r²SCAN+U gives MgNi9O10 [P-1] (remark: the magnetic order is undecided) a total spin moment per formula unit of 2.0 μB.

r²SCAN+rVV10 predicts that SmBe2ScS5 [Cm] (remark: 4f moments left out) has a total spin moment per formula unit of 0.00 μB.

GGA-PBEsol predicts that MnCoGe2 [P6/mmm] (remark: other calculations of this phase find no net moment) has a total spin moment per formula unit of 1.74 μB.

PW91 predicts that Y2V2O3S3 [P-4m2, No. 115] (remark: another spin order may be lower) has a total spin moment per formula unit of 3.80 μB.

r²SCAN predicts that lithium chlorate [Pmn2_1, No. 31] has a total spin moment per formula unit of 0.00 μB.

r²SCAN gives thallium(III) bromide [I4_132, No. 214] a total spin moment per formula unit of 0.00 μB.

r²SCAN+rVV10 predicts that Ga7As5Se2Br2 [Imm2, No. 44] has a total spin moment per formula unit of 0.00 μB.

r²SCAN gives Hf2MoWFe8 [P3m1, No. 156] (remark: another spin order may be lower) a total spin moment per formula unit of 16.74 μB.

DFT-LDA gives Pt2CuSn [I4/mmm] a total spin moment per formula unit of 0.00 μB.

r²SCAN predicts that B2 YIr [Pm-3m] has a total spin moment per formula unit of 0.00 μB.

r²SCAN+rVV10 predicts that LaFeC [Fmmm, No. 69] has a total spin moment per formula unit of 0.00 μB.

r²SCAN predicts that DyZrB4 [P6/mmm, No. 191] (remark: 4f moments left out) has a total spin moment per formula unit of 0.00 μB.

r²SCAN predicts that MnCo5Al6 [Cmmm, No. 65] has a total spin moment per formula unit of 1.64 μB.

r²SCAN+rVV10 gives Cu2PdCl4 [P2_1/c, No. 14] a total spin moment per formula unit of 0.00 μB.

optPBE-vdW predicts that MnCoSi [Pnma] has a total spin moment per formula unit of 3.16 μB.

r²SCAN gives Cu2CdSiSe3S [Cm, No. 8] a total spin moment per formula unit of 0.00 μB.